AgCuHgI4 (#16), under biaxial strain of +2.4% in the (100) plane | SevenNet-l3i5 (machine-learned potential) (remark: without LO-TO splitting) | highest-frequency Γ mode without LO–TO splitting 134 cm^-1
Hf2MoN3 (#164) | PET-MAD-S 1.6 (machine-learned potential) | G_Hill 95.84 GPa | Hill Young's modulus EH 254.2 GPa | second-order elastic constant C11 361.2 GPa | second-order elastic constant C12 196.8 GPa | second-order elastic constant C13 171.9 GPa | second-order elastic constant C33 386.1 GPa